Task: estimate the DFT (r2SCAN) result for LiClF2 (C2).
Answer: crystal density 2.24 g/cc, energy above the convex hull of competing phases 88 meV/atom and cohesive energy of the solid 2.90 eV atom⁻¹